DFT results

crystal	space group	method	heat capacity at constant volume (50 K) [J/(mol K)]	heat capacity at constant volume (100 K) [J/(mol K)]	heat capacity at constant volume (200 K) [J/(mol K)]	heat capacity at constant volume (298 K) [J/(mol K)]	heat capacity at constant volume (600 K) [J/(mol K)]	heat capacity at constant volume (1000 K) [J/(mol K)]	lab value
YInSe2	No. 166	r²SCAN+rVV10	49.6	79.6	93.6	96.8	99.2	99.6	-
Rh2P	Fm-3m	r²SCAN	11.7	35.1	58.8	66.9	72.6	74.1	-
ZnMnGeO4	No. 62	r²SCAN+U	22.4	61.6	110.6	135.8	162.4	170.1	-
AgMgF6	No. 2	r²SCAN	30.4	80.8	140.8	167.2	190.4	196.0	-
Li2Ni3AsO8	No. 148	r²SCAN+U	14	60	172	244	316	337	-
NASICON-type KHf2(PO4)3	-	r²SCAN	65	142	241	301	389	425	-
trihafnium tetranitride (Hf3N4)	No. 12	r²SCAN	25.2	57.4	103.6	131.6	161.0	169.4	-
InGaO2	R-3m	r²SCAN	14.8	36.0	66.0	80.4	94.0	97.6	-
kononovite (NaMg(SO4)F)	-	r²SCAN	23.2	62.4	110.4	137.6	175.2	189.6	-
arsenic(III) iodide (AsI3)	No. 148	r²SCAN+rVV10	62.0	85.2	95.6	97.6	99.2	99.6	heat capacity = 105.77 J/(mol K) (298 K)
CsBeCrSe3	No. 63	r²SCAN+rVV10	48.6	91.2	124.2	136.2	145.8	148.2	-
DyBi2O4I	P4/mmm	r²SCAN	56.0	99.2	149.6	172.0	192.0	196.8	-